DFT results

Within DFT-r2SCAN, the 193Ir Mössbauer parameters of IrRh₄Ni₃ (C2/m, No. 12) is found to have an Ir isomer shift relative to Ir metal of 0.75 mm/s.
Within DFT-r2SCAN, the 193Ir Mössbauer parameters of PtIrRhV (Pmmm, No. 47) is found to have an Ir isomer shift relative to Ir metal of 0.62 mm/s.
Within DFT-r2SCAN, the 193Ir Mössbauer parameters of IrCo₃ (P6₃/mmc, No. 194) is found to have an Ir isomer shift relative to Ir metal of 0.65 mm/s.
Within DFT-r2SCAN, the 193Ir Mössbauer parameters of Ga₂PtIrCa (P4/nmm, No. 129) is found to have an Ir isomer shift relative to Ir metal of -0.23 mm/s.
The 193Ir Mössbauer parameters of In₂IrLi (Fm3̄m, No. 225) was studied in DFT-r2SCAN, where its Ir isomer shift relative to Ir metal equals -0.27 mm/s and its quadrupole splitting ΔEQ of Ir equals 0.00 mm/s.
The 193Ir Mössbauer parameters of Zn₅IrLa₂ (Cmcm, No. 63) was studied in DFT-r2SCAN, where its Ir isomer shift relative to Ir metal equals 1.32 mm/s.
Within DFT-r2SCAN, the 193Ir Mössbauer parameters of IrCoMg₂P₂ (Ibam, No. 72) is found to have an Ir isomer shift relative to Ir metal of -0.67 mm/s.
The 193Ir Mössbauer parameters of In₄IrS (Imma, No. 74) was studied in DFT-r2SCAN, where its Ir isomer shift relative to Ir metal equals -0.29 mm/s.
Within DFT-r2SCAN, the 193Ir Mössbauer parameters of Sn₃Pd₂IrMg₃ (P6̄2m, No. 189) is found to have an Ir isomer shift relative to Ir metal of -0.31 mm/s.
The 193Ir Mössbauer parameters of Ir₂La₂Ca₃ (C2/m, No. 12) was studied in DFT-r2SCAN, where its Ir isomer shift relative to Ir metal equals 2.62 mm/s.
The 193Ir Mössbauer parameters of Ir₂CoFe (P4/mmm, No. 123) was studied in DFT-r2SCAN, where its Ir isomer shift relative to Ir metal equals 0.51 mm/s.
The 193Ir Mössbauer spectrum of SrRhIr (Imma) was studied in DFT-r2SCAN, where its Ir isomer shift relative to Ir metal equals 1.59 mm/s.
The 193Ir Mössbauer parameters of AlIrNiZr (F4̄3m, No. 216) was studied in DFT-r2SCAN, where its Ir isomer shift relative to Ir metal equals 1.27 mm/s.
The 193Ir Mössbauer parameters of IrHf₆Te₂ (P6̄2m, No. 189) was studied in DFT-r2SCAN, where its Ir isomer shift relative to Ir metal equals 2.47 mm/s.
The 193Ir Mössbauer parameters of Zn₃Ir₂Sc₃ (P6̄2m, No. 189) was studied in DFT-r2SCAN, where its Ir isomer shift relative to Ir metal equals 2.10 mm/s.
The 193Ir Mössbauer parameters of IrNiSb (P4/nmm, No. 129) was studied in DFT-r2SCAN, where its Ir isomer shift relative to Ir metal equals -2.01 mm/s.
Within DFT-r2SCAN, the 193Ir Mössbauer parameters of AlIrRhZr (F4̄3m, No. 216) is found to have an Ir isomer shift relative to Ir metal of 0.67 mm/s and a quadrupole splitting ΔEQ of Ir of 0.00 mm/s.
The 193Ir Mössbauer parameters of Al₅Ir₂La (Immm, No. 71) was studied in DFT-r2SCAN, where its Ir isomer shift relative to Ir metal equals 1.26 mm/s.
The 193Ir Mössbauer parameters of Al₄Au₃IrLa₂ (P4̄m2, No. 115) was studied in DFT-r2SCAN, where its Ir isomer shift relative to Ir metal equals 0.54 mm/s.
Within DFT-r2SCAN, the 193Ir Mössbauer parameters of Zn₅Ir₂Rh (I4/mmm, No. 139) is found to have an Ir isomer shift relative to Ir metal of -1.00 mm/s.
The 193Ir Mössbauer parameters of Al₉IrSr (P6₃/mmc, No. 194) was studied in DFT-r2SCAN, where its Ir isomer shift relative to Ir metal equals 0.87 mm/s.
The 193Ir Mössbauer parameters of Ir₂Ba₃O₉ (R3̄c, No. 167) was studied in DFT-r2SCAN, where its Ir isomer shift relative to Ir metal equals 0.85 mm/s.
Within DFT-r2SCAN, the 193Ir Mössbauer parameters of Sn₃Ir₂RhY₃ (P6̄2m, No. 189) is found to have an Ir isomer shift relative to Ir metal of 0.86 mm/s.
Within r2SCAN+rVV10, the 193Ir Mössbauer parameters of IrLiCs₂Cl₆ (P3̄m1, No. 164) is found to have an Ir isomer shift relative to Ir metal of -2.02 mm/s.
Within DFT-r2SCAN, the 193Ir Mössbauer parameters of Cu₂IrLa₂ (C2/m, No. 12) is found to have an Ir isomer shift relative to Ir metal of 2.20 mm/s.
The 193Ir Mössbauer parameters of IrPb₂F₈ (C2/m, No. 12) was studied in DFT-r2SCAN, where its Ir isomer shift relative to Ir metal equals -1.79 mm/s.
The 193Ir Mössbauer parameters of IrRhNi (I4mm, No. 107) was studied in DFT-r2SCAN, where its Ir isomer shift relative to Ir metal equals 0.64 mm/s.
The 193Ir Mössbauer parameters of Ag₃IrY₄ (P4/mmm, No. 123) was studied in DFT-r2SCAN, where its Ir isomer shift relative to Ir metal equals 1.67 mm/s.
Within DFT-r2SCAN, the 193Ir Mössbauer parameters of IrInO₄ (P2₁/c, No. 14) is found to have an Ir isomer shift relative to Ir metal of -0.18 mm/s.
The 193Ir Mössbauer parameters of IrRhMn₂Ti₂Si₂ (P4̄m2, No. 115) was studied in DFT-r2SCAN, where its Ir isomer shift relative to Ir metal equals 0.56 mm/s.